DFT (r2SCAN) gives WRu (space group P4/mmm) a unit-cell volume (Z = 1) of 29.45 Å³.

TPSS predicts that TaV5 (space group Cmmm) has a unit-cell volume (Z = 2) of 168.3 Å³.

DFT (r2SCAN) predicts that La2Ta2O7Br2 (space group P42/m) has a unit-cell volume of 868.4 Å³ and a number of atoms in the cell of 52.

DFT (r2SCAN) predicts that BiNb4Se8 (space group Imm2) has a unit-cell volume (26 atoms) of 624.5 Å³.

DFT (r2SCAN) predicts that CaMgCu2P2 (space group P-3m1) has a unit-cell volume of 100.1 Å³ and a number of formula units Z of 1.

PBE+U gives Li5Sn2Mn5O12 (space group C2) a unit-cell volume (48 atoms) of 509.3 Å³.

rSCAN gives diamond cubic Si (space group Fd-3m) a unit-cell volume of 161.1 Å³, a number of atoms in the cell of 8 and a volume per atom of 20.14 Å³.

DFT (r2SCAN) predicts that CaZnHf2N4 (space group Cmcm) has a unit-cell volume of 400.0 Å³ and a number of formula units Z of 4.